Within HSE, a vacancy–Ag defect pair (V_S–Ag_Zn) in zinc-blende ZnS (F-43m) is found to have a total magnetization for charge state q = +1 of 0 μ_B and a total magnetization for charge state q = -1 of 0 μ_B.